DFT results

Within G₀W₀@r2SCAN, SrNi$_2$O$_4$ (space group P-1) (start: r²SCAN) is found to have a splitting of the conduction edge between the spins by G0W0 from r2SCAN of 0.00 eV and a splitting of the valence edge between the spins by G0W0 from r2SCAN of 0.00 eV. triclinic BiNiO$_3$ (start: r²SCAN) was studied in G₀W₀@r2SCAN, where its splitting of the conduction edge between the spins by G0W0 from r2SCAN equals 0.08 eV and its splitting of the valence edge between the spins by G0W0 from r2SCAN equals 0.09 eV.